Simulation summary

PET-MAD-S 1.6 (machine-learned potential) run on CV2 [P-3m1], +2.4% uniaxial strain along [11-20] finished: E(ε) − E(0) = 6.877 meV/atom, uniaxial stress σ (positive in tension) = 8.159 GPa
DFT (r2SCAN) run on Ag2GeS2Te [Imm2], +3% shear strain between [001] and [100] finished: E(ε) − E(0) = 1.198 meV/atom, shear stress τ = 0.524 GPa
Stillinger-Weber (force field) run on Hg4CdSeTe4 [R3m], [11-20]–[0001] shear strain: +3.6% finished: E(ε) − E(0) = 1.905 meV/atom, shear stress τ = 0.521 GPa
DFT (LDA) run on BAlAs2 [Pmm2], (001) in-plane biaxial strain of +3%, no out-of-plane cell relaxation finished: E(ε) − E(0) = 21.14 meV/atom, mean biaxial stress (tension positive) = 6.041 GPa